DFT results

r²SCAN gives Ti5Si3B (P63/mcm) an unscreened Drude plasma energy of 3.02 eV, a minimum unscreened plasma energy over polarizations of 2.39 eV, a lowest-energy plasmon of 18.37 eV, a solar absorptance of an opaque sample of 47 %, a T_vis of a 10 nm film of 22 % and a hyperbolic spectral bandwidth Δ(ħω) of 0.00 eV.

r2SCAN with HSE06 band edges gives the point defect As_i in o-HfO2 (Pca21) (under the most favorable growth conditions for the defect) a midgap formation energy of 7.03 eV.

MACE-MPA-0 (machine-learned potential) predicts that GeSe2 (Pa-3) (same cell size and shape as PbSe2) has a softest optical mode frequency at q = 0 (negative if unstable) of -128.3 1/cm.

r2SCAN+rVV10 gives SnHgBaSe4 (Ama2) a barium electric field gradient (Vzz) of 4.84 ×10²¹ V/m², a η of the EFG at Ba of 0.80, a Ba quadrupolar coupling magnitude of 27.6 MHz, a highest Ba NQR frequency of 15.2 MHz, a tin electric field gradient (Vzz) of -6.68 ×10²¹ V/m² and a η of the EFG at Sn of 0.44.